Simulation summary

Q: What does HSE06 hybrid DFT give for V_Hf–Si_Hf in monoclinic hafnium oxide (remark: Si_Hf–v_Hf(-4) may not be converged; Si_Hf–v_Hf can rearrange into a lower defect)?
A: The transition level above valence band (-3/-4) is 1.78 eV and the transition level below conduction band (-3/-4) is 3.90 eV.

Q: What does r2SCAN+rVV10 give for C10H10Cl2N2O8 (space group P21/c)?
A: The electron density of states mass is 4.2 m_e, the effective density of conduction states at 300 K is 2.2e+20 per cm³, the distance to the next conduction band is 0.00 eV, the hole mass is 8.5 m_e, the hole density of states mass is 13 m_e and the effective density of valence states at 300 K is 1.2e+21 per cm³.

Task: estimate the HSE06 hybrid DFT result for a random alloy of ZnSn0.5Ge0.5As2 (space group I-42d).
Answer: gaps to the conduction edge at other points (zone-boundary point k = (0.5, 0.5, 0)) 1.28 eV

Task: estimate the r2SCAN meta-GGA result for the Fe-Ni-Pt compound Fe2Ni5Pt5 (space group C2/m, No. 12).
Answer: net magnetic moment 1.03 μB/atom

Q: What does r2SCAN+U give for Ba2FeAs2O6 (space group C2/m, No. 12)?
A: The effective density of valence states at 300 K is 1.1e+21 per cm³, the distance to the next valence band of its spin is 1.05 eV and the distance to the valence top of the other spin is 0.59 eV.

Q: What does r2SCAN+U give for Na2NpVO6 (sodium neptunium vanadium oxide) (space group C2/m, No. 12)?
A: The energy above hull is 123 meV/atom and the density is 5.93 g/cm³.

Q: What does GGA-PBEsol give for Cd2Hg4STe5 (space group P3m1, No. 156) (+0.5% [1-100] uniaxial strain) (remark: without LO-TO splitting)?
A: The highest zone-center phonon frequency is 260 cm-1.

Task: estimate the r2SCAN meta-GGA result for lithium disilicate (Li2Si2O5) (space group Ccc2, No. 37).
Answer: electronic permittivity 2.41, ionic permittivity 2.52, refractive index 1.55, birefringence 0.012, reflectance below the gap 0.047 and electronic polarisability 7.75 Å³ per formula unit
Experimentally, it has a refractive index of 1.55 (orthorhombic, at 589 nm, middle principal value).